First-principles data

CsSi$_{2}$O$_{3}$N (I2$_{1}$2$_{1}$2$_{1}$, No. 24) by r2SCAN+rVV10 -> cell volume (Z = 4) 433.4 Å³
HfTaCSn (P3m1, No. 156) by SevenNet-l3i5 (machine-learned potential) -> cell volume 156.3 Å³, number of atoms in the cell 8
Cs$_{2}$KMnF$_{6}$ (Fm$\bar{3}$m, No. 225) by LAK -> cell volume 732.0 Å³, number of atoms in the cell 40
Hf$_{4}$TiSnSi$_{2}$O$_{16}$ (P$\bar{4}$m2, No. 115) by DFT (PBE) -> cell volume 284.6 Å³, number of formula units Z 1
Nb$_{5}$Se$_{4}$ (I4/m, No. 87) by r2SCAN+rVV10 -> cell volume 337.1 Å³, number of atoms in the cell 18
BaFeRuO$_{6}$ (P312, No. 149) by LAK -> cell volume (Z = 1) 131.5 Å³
TiVFeCo (F$\bar{4}$3m, No. 216) by DFT (r2SCAN) -> cell volume 202.1 Å³, number of formula units Z 4
Mn$_{4}$Rh$_{4}$Co$_{3}$IrSi$_{4}$ (P$\bar{4}$3m, No. 215) by DFT (r2SCAN) -> cell volume 199.4 Å³, number of atoms in the cell 16
GaAlSbAs (R3m) by HSE06+D3 -> cell volume (hexagonal axes) 300.5 Å³, number of formula units Z 3
Al$_{5}$P$_{4}$Sb (I$\bar{4}$, No. 82) by PET-MAD-S 1.6 (machine-learned potential) -> cell volume 441.9 Å³, number of formula units Z 2
Li$_{6}$Ge$_{3}$IrO$_{12}$ (P1, No. 1) by DFT (r2SCAN) -> cell volume 206.4 Å³, number of atoms in the cell 22
Bi$_{2}$OTe$_{2}$ (Cmc2$_{1}$, No. 36) by DFT (PBEsol) -> cell volume (20 atoms) 561.6 Å³
LaCuNiP2 (I-4m2) by hybrid DFT (HSE06) (remark: doubtful: it relaxed to a cell whose proportions differ from the given one's by over 8%) -> cell volume (Z = 2) 157.0 Å³
AgIn$_{2}$ (I4/mcm, No. 140) by DFT (PBE) -> cell volume (Z = 4) 300.3 Å³
YSc$_{3}$InN$_{5}$ (Imm2, No. 44) by MACE-MPA-0 (machine-learned potential) -> cell volume 249.5 Å³, number of formula units Z 2
MnPd (P2$_{1}$/c, No. 14) by DFT (r2SCAN) -> cell volume 119.4 Å³, number of formula units Z 4
CrMn$_{2}$Fe$_{2}$B$_{5}$ (Cmcm, No. 63) by DFT (PBE) -> cell volume 330.0 Å³, number of formula units Z 4, volume per atom 8.250 Å³
Li$_{3}$OF (R3c, No. 161) by DFT (r2SCAN) -> cell volume (hexagonal axes) 267.9 Å³, number of formula units Z 6
SnI$_{3}$ (C2/m, No. 12) by r2SCAN+D3(BJ) -> cell volume (Z = 4) 780.4 Å³
Sn5STe4 (R-3m) by SevenNet-0 (machine-learned potential) -> cell volume (hexagonal axes, 30 atoms) 935.7 Å³
GdTiSbO$_{6}$ (P312, No. 149) by DFT (r2SCAN) -> cell volume (9 atoms) 115.0 Å³
SrCo$_{2}$(AsO$_{4}$)$_{2}$ (P$\bar{1}$, No. 2) by r2SCAN+U -> cell volume 334.1 Å³, number of formula units Z 2
Ti$_{3}$C (Immm, No. 71) by DFT (r2SCAN) -> cell volume (8 atoms) 117.1 Å³, volume per atom 14.64 Å³
Cs$_{3}$GaGe$_{2}$O$_{7}$ (C2/c, No. 15) by DFT (r2SCAN) -> cell volume (Z = 4) 1037 Å³, volume per atom 19.94 Å³